With rev-vdW-DF2, we obtain for InSiTe₃ (space group C2/m) an electron effective mass m* of 0.45 m_e.
With r2SCAN meta-GGA, we obtain for LaFeN3 (space group C2/m) a 2p orbital population per N atom (occupied states) of 3.6 and a mean energy of the filled nitrogen 2p states measured from the valence band edge of -5.32 eV.